Calculations on RuPdO4 (Cmmm) with HSE06 hybrid DFT yield a calculated least direct gap of 1.08 eV.
With r2SCAN meta-GGA, we obtain for a (110)-oriented RuTaO4 surface (I4_1md) (4.8 Å slab) a magnetic moment of 0.17 μB/atom.
With HSE06 with spin–orbit coupling, we obtain for electrons in Sr2PtTeO6 (C2/m) a Seebeck coefficient at 600 K (doping 1e+18 per cm³) of -677 μV/K, a Seebeck coefficient at 600 K (doping 1e+19 per cm³) of -480 μV/K, a Seebeck coefficient at 600 K (doping 1e+20 per cm³) of -297 μV/K and a Seebeck coefficient at 600 K (doping 1e+21 per cm³) of -151 μV/K.
With r2SCAN+U, we obtain for MoCeO4Br (Pc) a bulk modulus of 72 GPa.